DFT results

When In2HfSe3 in P2_1/m is calculated with r²SCAN+rVV10, the isochoric heat capacity (50 K) is 78.6 J/(mol K), the isochoric heat capacity (100 K) is 120.6 J/(mol K), the isochoric heat capacity (200 K) is 141.0 J/(mol K), the isochoric heat capacity (298 K) is 145.8 J/(mol K), the isochoric heat capacity (600 K) is 148.8 J/(mol K) and the isochoric heat capacity (1000 K) is 149.4 J/(mol K).
When Co2Ni2AgAl5 in P2/m is calculated with PBEsol+DMFT, the electronic heat capacity coefficient γ is 16.33 mJ/(mol K²).
When Ni6AlGe in P4/mmm is calculated with r²SCAN+DMFT at 600 K with a fixed double counting, the magnetic ions' share of the states at the poorer edge of the gap by DMFT, taken as 0 if there is no gap or a wide band sets it is 0.00 % and the electronic heat capacity coefficient by DMFT is 26.80 mJ/(mol K²).
We ran PBEsol+DMFT on MgPtNiIn in F-43m (at 4 GPa) and found that its electronic heat capacity coefficient γ is 5.576 mJ/(mol K²).